DFT results

compound, symmetry, theory, result
monoclinic Sn2P2S6 (tin thiohypodiphosphate), P21/c, r2SCAN+rVV10, volume of the conventional unit cell 459.6 Å³; number of formula units Z 2
tetragonal SrPdO2, P4/mmm, PBE, volume of the conventional unit cell (4 atoms) 58.48 Å³; volume per atom 14.62 Å³
orthorhombic LaNi2Pt3, Cmmm, SevenNet-l3i5 (machine-learned potential), unit cell volume 207.8 Å³; number of formula units Z 2
tetragonal BeZnSnSiAs4, I-4, HSE06, cell volume (Z = 2) 352.1 Å³
Ca2Mg3Au, R-3m, SevenNet-l3i5 (machine-learned potential), volume of the unit cell (hexagonal axes) 457.3 Å³; number of atoms in the cell 18
Rb3YO3, C2/m, r2SCAN+rVV10, cell volume 651.6 Å³; number of formula units Z 4
tetragonal Ca2IrInN, P4/mmm, r2SCAN, unit cell volume 99.20 Å³; number of formula units Z 1
tetragonal Cu2HgSiSe4, I-42m, PBEsol, cell volume (Z = 2) 352.7 Å³; volume per atom 22.04 Å³